DFT results

formula & symmetry & method & result \\
\hline
Cr$_2$CAs & R$\bar{3}$m & r2SCAN & unit cell volume (hexagonal axes) 144.7 Å³; number of formula units Z 3 \\
Ag3Hg2In3Te8 & P-4 & SevenNet-l3i5 (machine-learned potential) & unit cell volume 570.7 Å³; number of formula units Z 1; volume per atom 35.67 Å³ \\